{"compound": "KAgIrF6", "space_group": "P312", "method": "r²SCAN", "electron density-of-states effective mass [m_0]": 7.3, "effective density of states in the conduction band at 300 K [cm^-3]": 5e+20, "separation between the lowest conduction band and the next one of the same spin [eV]": 2.68, "mdh* [m_0]": 23, "300 K effective density of valence-band states NV [cm^-3]": 2.8e+21, "ΔE to next VB (same spin) [eV]": 0.00}
{"compound": "Rb2ErInI6", "space_group": "R-3", "method": "r²SCAN+rVV10", "electron density-of-states effective mass [m_0]": 1.6, "effective density of states in the conduction band at 300 K [cm^-3]": 5.3e+19, "energy separation to the next conduction band [eV]": 0.29, "effective mass (holes) [m_0]": 1.3, "mdh* [m_0]": 2.7, "300 K effective density of valence-band states NV [cm^-3]": 1.1e+20}
{"compound": "C6H8N2OS", "space_group": "P21/c", "method": "r²SCAN+rVV10", "electron density-of-states effective mass [m_0]": 8.8, "effective density of states in the conduction band at 300 K [cm^-3]": 6.6e+20, "energy separation to the next conduction band [eV]": 0.00, "effective mass (holes) [m_0]": 6.7, "mdh* [m_0]": 7.6, "300 K effective density of valence-band states NV [cm^-3]": 5.3e+20}
{"compound": "C17H10BrNO3", "space_group": "P-1", "method": "r²SCAN+rVV10", "electron density-of-states effective mass [m_0]": 5.3, "effective density of states in the conduction band at 300 K [cm^-3]": 3.1e+20, "energy separation to the next conduction band [eV]": 0.03, "effective mass (holes) [m_0]": 6.7, "mdh* [m_0]": 7.7, "300 K effective density of valence-band states NV [cm^-3]": 5.3e+20}
{"compound": "RbPuO(PO4)", "space_group": "C2/c", "method": "r²SCAN", "electron density-of-states effective mass [m_0]": 8.6, "effective density of states in the conduction band at 300 K [cm^-3]": 6.4e+20, "separation between the lowest conduction band and the next one of the same spin [eV]": 0.16, "spin splitting between the conduction band edges [eV]": 1.39, "effective mass (holes) [m_0]": 6.8, "mdh* [m_0]": 10}
{"compound": "Mg5P8", "space_group": "C2/m", "method": "r²SCAN", "electron density-of-states effective mass [m_0]": 0.48, "effective density of states in the conduction band at 300 K [cm^-3]": 8.3e+18, "energy separation to the next conduction band [eV]": 0.58, "effective mass (holes) [m_0]": 0.58, "mdh* [m_0]": 1.2, "300 K effective density of valence-band states NV [cm^-3]": 3.3e+19}
{"compound": "SrGaMoO5", "space_group": "C2/c", "method": "r²SCAN+U", "electron density-of-states effective mass [m_0]": 3.3, "effective density of states in the conduction band at 300 K [cm^-3]": 1.5e+20, "separation between the lowest conduction band and the next one of the same spin [eV]": 0.04, "effective mass (holes) [m_0]": 2.7, "mdh* [m_0]": 8.7, "300 K effective density of valence-band states NV [cm^-3]": 6.5e+20}
{"compound": "LiGdPo2", "space_group": "R-3m", "method": "r²SCAN+rVV10", "electron density-of-states effective mass [m_0]": 0.76, "effective density of states in the conduction band at 300 K [cm^-3]": 1.7e+19, "separation between the lowest conduction band and the next one of the same spin [eV]": 0.33, "effective mass (holes) [m_0]": 0.52, "mdh* [m_0]": 1.2, "300 K effective density of valence-band states NV [cm^-3]": 3.2e+19}
{"compound": "Cr(SeO3)F", "space_group": "P-1", "method": "r²SCAN+U", "electron density-of-states effective mass [m_0]": 2.9, "effective density of states in the conduction band at 300 K [cm^-3]": 1.2e+20, "separation between the lowest conduction band and the next one of the same spin [eV]": 0.04, "effective mass (holes) [m_0]": 6.0, "mdh* [m_0]": 8.6, "300 K effective density of valence-band states NV [cm^-3]": 6.3e+20}
{"compound": "C12H12ClNO5", "space_group": "P21", "method": "r²SCAN+rVV10", "electron density-of-states effective mass [m_0]": 3.9, "effective density of states in the conduction band at 300 K [cm^-3]": 1.9e+20, "energy separation to the next conduction band [eV]": 0.11, "effective mass (holes) [m_0]": 44, "mdh* [m_0]": 19, "300 K effective density of valence-band states NV [cm^-3]": 2.1e+21}
{"compound": "BiCoSe", "space_group": "P213", "method": "r²SCAN", "electron density-of-states effective mass [m_0]": 4.4, "effective density of states in the conduction band at 300 K [cm^-3]": 2.3e+20, "energy separation to the next conduction band [eV]": 0.00, "effective mass (holes) [m_0]": 0.52, "mdh* [m_0]": 2.7, "300 K effective density of valence-band states NV [cm^-3]": 1.1e+20}
{"compound": "SiSe2", "space_group": "P-4m2", "method": "r²SCAN+rVV10", "electron density-of-states effective mass [m_0]": 1.4, "effective density of states in the conduction band at 300 K [cm^-3]": 4.2e+19, "energy separation to the next conduction band [eV]": 0.04, "effective mass (holes) [m_0]": 0.79, "mdh* [m_0]": 4.0, "300 K effective density of valence-band states NV [cm^-3]": 2e+20}
{"compound": "CdCrPuO6", "space_group": "P-31c", "method": "r²SCAN", "electron density-of-states effective mass [m_0]": 11, "effective density of states in the conduction band at 300 K [cm^-3]": 8.9e+20, "separation between the lowest conduction band and the next one of the same spin [eV]": 0.00, "spin splitting between the conduction band edges [eV]": 0.50, "effective mass (holes) [m_0]": 2.8, "mdh* [m_0]": 2.9}
{"compound": "Fe(BC4N4)2·2H2O", "space_group": "I-42d", "method": "r²SCAN+rVV10", "electron density-of-states effective mass [m_0]": 16, "effective density of states in the conduction band at 300 K [cm^-3]": 1.6e+21, "separation between the lowest conduction band and the next one of the same spin [eV]": 0.00, "spin splitting between the conduction band edges [eV]": 1.15, "effective mass (holes) [m_0]": 9.6, "mdh* [m_0]": 4.1}
{"compound": "ordered Ga0.25Al0.75N", "space_group": "Pmn21", "method": "r²SCAN", "electron density-of-states effective mass [m_0]": 0.30, "effective density of states in the conduction band at 300 K [cm^-3]": 4.1e+18, "energy separation to the next conduction band [eV]": 1.82, "effective mass (holes) [m_0]": 1.1, "mdh* [m_0]": 1.7, "300 K effective density of valence-band states NV [cm^-3]": 5.7e+19}
{"compound": "YAgS2", "space_group": "Imma", "method": "r²SCAN", "electron density-of-states effective mass [m_0]": 0.30, "effective density of states in the conduction band at 300 K [cm^-3]": 4.1e+18, "energy separation to the next conduction band [eV]": 0.29, "effective mass (holes) [m_0]": 0.58, "mdh* [m_0]": 1.9, "300 K effective density of valence-band states NV [cm^-3]": 6.7e+19}